Computed values

hexagonal Pd₂Si, reaction: uptake_S by the RPA on a reaction (on r2SCAN's orbitals, with some energies from r2SCAN) (remark: with the correction of another form of a product) → energy released on reaction with solid S (RPA) 0.49 eV per S atom
NiPdGe [P4/nmm], reaction: uptake_S by the RPA on a reaction (on r2SCAN's orbitals) → energy released on reaction with solid S (RPA) 0.51 eV per S atom